{"formula": "HZO (HfZrO4)", "sg": "Pmmn", "xc": "SevenNet-l3i5+D3(BJ) (machine-learned potential)", "cell volume [Å³]": 135.2, "number of atoms in the cell": 12}
{"formula": "Cs3Rb2AuSbP", "sg": "R3m", "xc": "DFT-PBEsol", "cell volume (hexagonal axes, Z = 3) [Å³]": 916.8}